Computed values

According to r2SCAN meta-GGA, Mg3B4O (space group R-3m) has a phonon-limited resistivity at 300 K along the best direction in r2SCAN of 11.09 μΩ cm, a ratio of the highest to the lowest resistivity by direction in r2SCAN of 156.13, a phonon-limited resistivity at 77 K by Ziman's formula in r2SCAN of 0.27 μΩ cm, a rise of the phonon-limited resistivity with temperature at 300 K in r2SCAN of 0.637 % per K, a Drude lifetime of the electrons at 300 K in r2SCAN of 12.4 fs and a plasma energy in r2SCAN of 4.88 eV.
According to r2SCAN meta-GGA, DyIr3Mg2 (space group P-3m1) has a phonon-limited resistivity at 300 K along the best direction in r2SCAN of 4.56 μΩ cm, a ratio of the highest to the lowest resistivity by direction in r2SCAN of 1.04, a phonon-limited resistivity at 77 K by Ziman's formula in r2SCAN of 0.93 μΩ cm, a rise of the phonon-limited resistivity with temperature at 300 K in r2SCAN of 0.350 % per K, a Drude lifetime of the electrons at 300 K in r2SCAN of 24.1 fs and a plasma energy in r2SCAN of 6.59 eV.
At the r2SCAN meta-GGA level, Sc6AsS3 (space group P21/m) shows a phonon-limited resistivity at 300 K along the best direction in r2SCAN of 126.23 μΩ cm.